Calculations on Li2Ag2Cl5 in Ima2 with r2SCAN yield a field gradient Vzz (Li) of 0.07 ×10²¹ V/m², a field gradient's asymmetry (Li) of 0.82, a quadrupole coupling size (Li) of 0.067 MHz and a highest NQR line (Li) of 0.037 MHz.
Calculations on LaY2Cu3 in P4/mmm with r2SCAN yield a states at the Fermi level of 0.67 per eV per atom.
Calculations on Sr2ZnO3 in C2/c with r2SCAN yield a rms displacement along one axis at 0 K (Sr) of 0.041 Å, a rms displacement along one axis at 0 K (Zn) of 0.040 Å and a rms displacement along one axis at 0 K (O) of 0.062 Å.
With r²SCAN+SOC, we obtain for BiTeSe3 in P21/m (remark: The undoped crystal's own electrons and holes change the coefficient by 10 μV/K or more up to 10²¹ per cm³ at 300 K, up to 10²¹ at 600 K and up to 10²¹ at 900 K, and the second set's often at heavier doping and lower temperature too. Those values, of which some even have their sign reversed, hang on the overlap, and on giving electrons and holes the same relaxation time. r2SCAN can close a real gap. HSE06 gives these bands no gap) a undoped Seebeck coefficient with scattering by density of states (300 K) of 10 μV/K, a undoped Seebeck coefficient with scattering by density of states (600 K) of 10 μV/K and a undoped Seebeck coefficient with scattering by density of states (900 K) of 9 μV/K.
With r²SCAN+rVV10 shifted to the HSE06 gap, we obtain for CsTlSiS3 in P-1 a refractive index at long wavelengths of 2.18, an electronic permittivity of 4.75, a refractive index at 589 nm of 2.29, a birefringence at long wavelengths of 0.148, a birefringence at 589 nm of 0.170 and a Abbe number of 15.
With r²SCAN+rVV10 with dielectric-dependent hybrid r²SCAN band edges, we obtain for a tetragonal InGaSb2 (100) [zincblende (110)]/cubic CdSe (110) heterostructure (remark: not checked against measurements) a valence offset (film less substrate) of 1.73 eV and a conduction offset (film less substrate) of 0.03 eV.
With r2SCAN, we obtain for the Hf3Ir2CuAl3 (10-10) surface in P-62m (18.6 Å thick film) a surface energy of 2.35 J/m2.
Calculations on W2RhIr2B5 in Imm2 with r2SCAN (remark: metallic, and in good metals electrons carry most of the heat) yield a bulk over shear modulus of 1.67, a longitudinal sound speed of 6.26 km/s, a transverse sound speed of 3.62 km/s, a mean sound speed of 4.02 km/s, a Debye temperature of 545 K and a minimum lattice thermal conductivity of 1.6 W/(m K).